Calculated properties

pyroxene CaCoGe2O6; r2SCAN+U; frequency of the lowest Γ-point optical mode 92 cm-1
Cu2InAlSeS3 (P1), at 300 K; r2SCAN; median phonon MFP for thermal transport 170 nm; median phonon group velocity (heat-carrying modes) 2.6 km s⁻¹; median heat-carrier lifetime 57 ps